Simulation summary

crystal, symmetry, theory, result
SrCaO2, R-3m, DFT-r2SCAN, lowest optical phonon frequency at Γ (imaginary shown as negative) 142.3 cm⁻¹; coefficient of linear expansion at 300 K averaged over the three principal axes 11.74 ×10⁻⁶ K⁻¹; linear thermal expansion coefficient perpendicular to the c axis at 300 K 12.04 ×10⁻⁶ K⁻¹; linear thermal expansion coefficient parallel to the c axis at 300 K 11.15 ×10⁻⁶ K⁻¹; average Grüneisen parameter at 300 K 1.574; Cp at 300 K 88.32 J/(mol K)
O1 Rb1, Immm, PET-OMAD-S (machine-learned potential), lowest optical phonon frequency at Γ (imaginary shown as negative) 90.92 cm⁻¹; coefficient of linear expansion at 300 K averaged over the three principal axes 27.78 ×10⁻⁶ K⁻¹; average Grüneisen parameter at 300 K 1.350; Cp at 300 K 46.44 J/(mol K); entropy at 298.15 K 72.06 J/(mol K)